DFT results

| Crystal | Symmetry | Functional | Result |
|---|---|---|---|
| orthorhombic YMg2Zn4 intermetallic | #71 | r²SCAN | occupation n_4d per Y atom 2.8; Y 4d-band center vs. EF (occupied states) -2.08 eV; occupation n_3d per Zn atom 10; Zn 3d-band center vs. EF (occupied states) -7.48 eV |
| C6H5F3N2OS | Pnma | r2SCAN+rVV10 | occupation n_2p per C atom 2.3; DOS-weighted average of E − E_VBM over occupied C 2p states -6.27 eV; occupation n_1s per H atom 0.6; DOS-weighted average of E − E_VBM over occupied H 1s states -6.07 eV; occupation n_2p per O atom 4.7; DOS-weighted average of E − E_VBM over occupied O 2p states -3.57 eV |
| orthorhombic lanthanum cobalt niobium nitride (LaCoNb2N4) | #63 | r²SCAN | occupation n_5d per La atom 1.5; La 5d-band center vs. EF (occupied states) -4.43 eV; occupation n_4f per La atom 0.3; La 4f-band center vs. EF (occupied states) -2.78 eV; occupation n_3d per Co atom 7.6; Co 3d-band center vs. EF (occupied states) -2.59 eV |
| In4Sn | C2/m | r²SCAN | occupation n_5s per In atom 1.3; In 5s-band center vs. EF (occupied states) -4.52 eV; occupation n_5p per In atom 1.7; In 5p-band center vs. EF (occupied states) -3.69 eV; occupation n_5s per Sn atom 1.6; Sn 5s-band center vs. EF (occupied states) -6.53 eV |
| hexagonal lanthanum palladium platinum boride (LaPd3PtB) | #191 | r²SCAN | occupation n_5d per Pt atom 9.1; Pt 5d-band center vs. EF (occupied states) -2.55 eV; occupation n_2p per B atom 2.4; B 2p-band center vs. EF (occupied states) -4.57 eV |
| palmierite (K2Pb(SO4)2) | - | r²SCAN | occupation n_3p per S atom 1.2; DOS-weighted average of E − E_VBM over occupied S 3p states -5.99 eV; occupation n_2p per O atom 4.9; DOS-weighted average of E − E_VBM over occupied O 2p states -2.75 eV |
| orthorhombic strontium antimonide (SrSb2) | #62 | r2SCAN+rVV10 | occupation n_5s per Sb atom 1.8; Sb 5s-band center vs. EF (occupied states) -9.49 eV; occupation n_5p per Sb atom 3.8; Sb 5p-band center vs. EF (occupied states) -2.82 eV |
| monoclinic NH4CH2NS2 | #9 | r2SCAN+rVV10 | occupation n_2p per C atom 2.0; DOS-weighted average of E − E_VBM over occupied C 2p states -5.29 eV; occupation n_1s per H atom 0.5; DOS-weighted average of E − E_VBM over occupied H 1s states -8.57 eV; occupation n_2p per N atom 4.0; DOS-weighted average of E − E_VBM over occupied N 2p states -7.72 eV |
| tetragonal ordered Ni3Ga0.75Al0.25 | #123 | r²SCAN | occupation n_3d per Ni atom 8.8; Ni 3d-band center vs. EF (occupied states) -2.00 eV; occupation n_4s per Ga atom 1.3; Ga 4s-band center vs. EF (occupied states) -7.43 eV; occupation n_4p per Ga atom 2.5; Ga 4p-band center vs. EF (occupied states) -4.37 eV |
| trigonal CaScPd2Ga2 intermetallic | #164 | r²SCAN | occupation n_3d per Sc atom 1.8; Sc 3d-band center vs. EF (occupied states) -2.14 eV; occupation n_4d per Pd atom 9.3; Pd 4d-band center vs. EF (occupied states) -3.33 eV; occupation n_4s per Ga atom 1.4; Ga 4s-band center vs. EF (occupied states) -6.31 eV |
| tetragonal CsTlGeBr4 | #107 | r2SCAN+rVV10 | occupation n_5p per Cs atom 6.0; DOS-weighted average of E − E_VBM over occupied Cs 5p states -8.28 eV; occupation n_6s per Tl atom 2.0; DOS-weighted average of E − E_VBM over occupied Tl 6s states -5.14 eV; occupation n_6p per Tl atom 0.7; occupation n_4s per Ge atom 1.9 |
| orthorhombic rubidium manganese aluminum telluride (RbMnAlTe3) | #63 | r2SCAN+rVV10 | occupation n_4p per Rb atom 6.0; DOS-weighted average of E − E_VBM over occupied Rb 4p states -12.05 eV; occupation n_3d per Mn atom 5.4; DOS-weighted average of E − E_VBM over occupied Mn 3d states -3.60 eV; occupation n_3p per Al atom 1.9; occupation n_5s per Te atom 1.8 |
| orthorhombic CsCuBrF2 | #63 | r2SCAN+U | occupation n_2p per F atom 5.7; DOS-weighted average of E − E_VBM over occupied F 2p states -2.87 eV |
| Hf4Ti2Al3N3 | C2/c | r²SCAN | occupation n_5d per Hf atom 2.8; Hf 5d-band center vs. EF (occupied states) -3.01 eV; occupation n_3d per Ti atom 2.7; Ti 3d-band center vs. EF (occupied states) -2.33 eV; occupation n_3p per Al atom 2.3; Al 3p-band center vs. EF (occupied states) -2.89 eV |
| triclinic C12H20Ca2CuN6O22 | #2 | r2SCAN+U+rVV10 | occupation n_3d per Cu atom 9.2; DOS-weighted average of E − E_VBM over occupied Cu 3d states -3.20 eV; occupation n_2p per C atom 2.3; DOS-weighted average of E − E_VBM over occupied C 2p states -5.63 eV; occupation n_2p per O atom 4.8; DOS-weighted average of E − E_VBM over occupied O 2p states -3.36 eV |
| BaMgPdAg | R3m | r²SCAN | occupation n_5p per Ba atom 6.0; Ba 5p-band center vs. EF (occupied states) -13.98 eV; occupation n_4d per Pd atom 9.7; Pd 4d-band center vs. EF (occupied states) -2.61 eV; occupation n_4d per Ag atom 9.9; Ag 4d-band center vs. EF (occupied states) -5.13 eV |
| SrAuVTe3 | P21/m | r2SCAN+rVV10 | occupation n_5d per Au atom 9.8; Au 5d-band center vs. EF (occupied states) -4.46 eV; occupation n_3d per V atom 3.8; V 3d-band center vs. EF (occupied states) -1.26 eV; occupation n_5s per Te atom 1.8; Te 5s-band center vs. EF (occupied states) -11.26 eV |
| KNO3 phase IV | #62 | r²SCAN | occupation n_3p per K atom 6.0; DOS-weighted average of E − E_VBM over occupied K 3p states -11.47 eV; occupation n_2p per N atom 1.8; DOS-weighted average of E − E_VBM over occupied N 2p states -7.67 eV; occupation n_2p per O atom 4.5; DOS-weighted average of E − E_VBM over occupied O 2p states -2.98 eV |
| trigonal magnesium gallium germanide (MgGa2Ge2) | #164 | r²SCAN | occupation n_4p per Ge atom 3.3; Ge 4p-band center vs. EF (occupied states) -3.24 eV |
| monoclinic Sr5Rh2 intermetallic | #15 | r²SCAN | occupation n_4d per Rh atom 9.1; Rh 4d-band center vs. EF (occupied states) -1.40 eV |
| orthorhombic bismuth antimonide (BiSb) | #51 | r2SCAN+rVV10 | occupation n_6s per Bi atom 1.9; Bi 6s-band center vs. EF (occupied states) -11.05 eV; occupation n_6p per Bi atom 3.1; Bi 6p-band center vs. EF (occupied states) -2.93 eV; occupation n_5s per Sb atom 1.8; Sb 5s-band center vs. EF (occupied states) -9.27 eV |
| rhombohedral Ba2Pd6SiSb | #166 | r²SCAN | occupation n_5p per Ba atom 6.0; Ba 5p-band center vs. EF (occupied states) -13.83 eV; occupation n_4d per Pd atom 9.5; Pd 4d-band center vs. EF (occupied states) -2.97 eV; occupation n_3p per Si atom 2.9; Si 3p-band center vs. EF (occupied states) -3.59 eV |
| trigonal Sc3Ni4Sn2 intermetallic | #164 | r²SCAN | occupation n_3d per Sc atom 2.0; Sc 3d-band center vs. EF (occupied states) -2.26 eV; occupation n_3d per Ni atom 8.9; Ni 3d-band center vs. EF (occupied states) -1.86 eV; occupation n_5s per Sn atom 1.4; Sn 5s-band center vs. EF (occupied states) -8.44 eV |
| cubic copper nickel manganese selenide (CuNiMn4Se8) | #216 | r²SCAN | occupation n_3d per Cu atom 9.6; Cu 3d-band center vs. EF (occupied states) -2.61 eV; occupation n_3d per Ni atom 8.7; Ni 3d-band center vs. EF (occupied states) -2.16 eV; occupation n_3d per Mn atom 5.3; Mn 3d-band center vs. EF (occupied states) -3.57 eV |
| rhombohedral magnesium gallium selenide (Mg3Ga2Se6) | #146 | r2SCAN+rVV10 | occupation n_4s per Ga atom 1.0; DOS-weighted average of E − E_VBM over occupied Ga 4s states -7.13 eV; occupation n_4p per Ga atom 1.7; occupation n_4p per Se atom 4.9; DOS-weighted average of E − E_VBM over occupied Se 4p states -2.06 eV |
| trigonal CsRu(PO4)2 | #147 | r²SCAN | occupation n_2p per O atom 5.0; DOS-weighted average of E − E_VBM over occupied O 2p states -3.27 eV |
| tetragonal strontium nickel silver germanide (SrNiAgGe) | #129 | r²SCAN | occupation n_3d per Ni atom 8.9; Ni 3d-band center vs. EF (occupied states) -2.20 eV; occupation n_4d per Ag atom 9.9; Ag 4d-band center vs. EF (occupied states) -4.78 eV; occupation n_4s per Ge atom 1.6; Ge 4s-band center vs. EF (occupied states) -8.90 eV |
| trigonal lanthanum cerium copper germanide (LaCeCu2Ge2) | #164 | r²SCAN | occupation n_5d per La atom 2.0; La 5d-band center vs. EF (occupied states) -2.56 eV; occupation n_4f per La atom 0.2; La 4f-band center vs. EF (occupied states) -1.73 eV; occupation n_5d per Ce atom 2.1; Ce 5d-band center vs. EF (occupied states) -2.60 eV |
| cubic Ti6Ru7Al16 intermetallic | #225 | r²SCAN | occupation n_3d per Ti atom 2.9; Ti 3d-band center vs. EF (occupied states) -1.47 eV; occupation n_4d per Ru atom 7.7; Ru 4d-band center vs. EF (occupied states) -2.62 eV; occupation n_3p per Al atom 2.2; Al 3p-band center vs. EF (occupied states) -3.60 eV |
| CaLaRu2Si4 | Pm | r²SCAN | occupation n_3p per Si atom 2.9; Si 3p-band center vs. EF (occupied states) -3.40 eV |
| monoclinic scandium protactinium chloride (ScPaCl6) | #12 | r2SCAN+rVV10 | occupation n_3d per Sc atom 1.5; DOS-weighted average of E − E_VBM over occupied Sc 3d states -4.29 eV; occupation n_6d per Pa atom 1.5; DOS-weighted average of E − E_VBM over occupied Pa 6d states -5.92 eV; occupation n_5f per Pa atom 2.0; DOS-weighted average of E − E_VBM over occupied Pa 5f states -1.59 eV |
| tetragonal Y2Rh3PtGa4 intermetallic | #115 | r²SCAN | occupation n_4s per Ga atom 1.1; Ga 4s-band center vs. EF (occupied states) -7.17 eV; occupation n_4p per Ga atom 2.2; Ga 4p-band center vs. EF (occupied states) -3.35 eV |